Computed values

With DFT (LDA), we obtain for CoBe6 [R-3] a unit cell volume (hexagonal axes) of 164.6 Å³ and a number of atoms in the cell of 21.
With DFT (r2SCAN), we obtain for Sr4PbTeSe4 [I4/m] a volume of the conventional unit cell of 638.5 Å³ and a number of formula units Z of 2.
With DFT (r2SCAN), we obtain for TiNbTc [P3m1] a unit-cell volume of 48.24 Å³ and a number of formula units Z of 1.
Calculations on LaTiRh2Zn [I-4m2] with r2SCAN+rVV10 yield a unit cell volume (Z = 2) of 187.1 Å³.
Calculations on U2ScNi9 [R3m] with DFT (r2SCAN) yield a unit cell volume (hexagonal axes, Z = 3) of 486.7 Å³ and a volume per atom of 13.52 Å³.
With DFT (PBE), we obtain for ordered Sb0.5P1.5Al [P3m1] a volume of the unit cell (6 atoms) of 144.5 Å³.
With HSE06+D3, we obtain for Hf2CS2 [R-3m] a unit cell volume (hexagonal axes) of 250.4 Å³ and a number of atoms in the cell of 15.
Calculations on ZrNbSn [I4/mmm] with PET-OMat-S (machine-learned potential) yield a unit cell volume (12 atoms) of 257.5 Å³.
Calculations on NbTiGe2 [Cmmm] with PET-OMAD-S (machine-learned potential) yield a unit cell volume of 129.0 Å³ and a number of formula units Z of 2.
Calculations on ScNaSSe [R3m] with optB88-vdW yield a conventional cell volume (hexagonal axes) of 287.1 Å³ and a number of atoms in the cell of 12.
Calculations on InGa3PNAs2 [Pmm2] with DFT (PBEsol) yield a unit cell volume of 159.1 Å³ and a number of atoms in the cell of 8.
Calculations on SnSi3 [Pmma] with DFT (r2SCAN) yield a volume of the conventional unit cell of 186.4 Å³, a number of formula units Z of 2 and a volume per atom of 23.29 Å³.
With r2SCAN+rVV10, we obtain for Lu(NH3)Br3 [P-1] a unit cell volume of 644.2 Å³ and a number of formula units Z of 4.
Calculations on AlB2-type MnB2 with PBE0 yield a unit cell volume (Z = 1) of 24.78 Å³ and a volume per atom of 8.260 Å³.
Calculations on AgTe3I [Pmna] with r2SCAN+rVV10 yield a volume of the unit cell of 682.2 Å³, a number of atoms in the cell of 20 and a volume per atom of 34.11 Å³.
With DFT (PBE), we obtain for CaMgRh4O8 [F-43m] a volume of the unit cell of 680.4 Å³, a number of formula units Z of 4 and a volume per atom of 12.15 Å³.
With DFT (r2SCAN), we obtain for SrIn2O4 [P21/c] a conventional cell volume of 840.6 Å³ and a number of atoms in the cell of 56.
With DFT (PBEsol), we obtain for YSc3Si6N8O6 [Cm] a unit-cell volume (Z = 2) of 532.1 Å³.
Calculations on YCu4Ga [Cmmm] with DFT (r2SCAN) yield a cell volume V of 179.8 Å³ and a number of formula units Z of 2.
With r2SCAN+rVV10, we obtain for In3AlSb2As2 [Pm] a volume of the conventional unit cell (8 atoms) of 237.0 Å³.
With DFT (PBEsol), we obtain for MnP [Cmcm] a volume of the conventional unit cell of 89.07 Å³ and a number of atoms in the cell of 8.
Calculations on Li2EuPb [Fm-3m] with DFT (r2SCAN) yield a unit-cell volume (16 atoms) of 360.8 Å³.
Calculations on AuCuHg2Si2 [F222] with SevenNet-l3i5 (machine-learned potential) yield a conventional cell volume (Z = 4) of 440.5 Å³.
Calculations on ZrPd2In [Fm-3m] with DFT (LDA) yield a volume of the conventional unit cell (16 atoms) of 270.9 Å³.